Computed values

crystal & space group & theory & result \\
\hline
Cs3ThI7 & Cm & r2SCAN+rVV10 & unit cell volume (Z = 2) 1144 Å³ \\
promethium oxide & Ia$\bar{3}$ & r2SCAN & unit-cell volume 1342 Å³; number of atoms in the cell 80; volume per atom 16.78 Å³ \\
BaCl$_7$Mg$_2$Na & Imma & r2SCAN+rVV10 & conventional cell volume (Z = 4) 1099 Å³ \\
α-molybdenum monoboride & - & PBEsol & cell volume (16 atoms) 162.5 Å³ \\
InB2P3 & Cmcm & PBEsol & unit cell volume (Z = 4) 447.0 Å³; volume per atom 18.63 Å³ \\
1T-tantalum ditelluride & P$\bar{3}$m1 & rVV10 & unit cell volume 84.51 Å³; number of atoms in the cell 3; volume per atom 28.17 Å³ \\
Co2PtNiSi2 & P-4m2 & r2SCAN & unit-cell volume 76.92 Å³; number of formula units Z 1; volume per atom 12.82 Å³ \\
AlCTa$_3$ & Pm$\bar{3}$m & rev-vdW-DF2 & cell volume 78.09 Å³; number of atoms in the cell 5; volume per atom 15.62 Å³ \\
CuSScSe & C2/m & r2SCAN & unit cell volume (16 atoms) 313.5 Å³ \\
CuHfPt$_2$ & I4/mmm & SevenNet-0 (machine-learned potential) & unit cell volume 126.9 Å³; number of formula units Z 2 \\
NaScZr2S6 & P-31m & r2SCAN+rVV10 & conventional cell volume (10 atoms) 238.3 Å³ \\
Cs$_2$CuF$_6$Tl & I4/mmm & r2SCAN+U & unit cell volume 353.6 Å³; number of formula units Z 2 \\
GeF4 & C2/c & PET-MAD-S 1.6+D3(BJ) (machine-learned potential) & cell volume 275.0 Å³; number of atoms in the cell 20 \\
Cu$_3$La$_2$Si & Fmmm & r2SCAN & unit-cell volume (48 atoms) 1018 Å³ \\
Si$_2$TiW & Pmn2$_1$ & r2SCAN & unit-cell volume 115.5 Å³; number of atoms in the cell 8 \\
Cu$_2$Ga & I4/mmm & r2SCAN & unit cell volume (Z = 2) 75.08 Å³ \\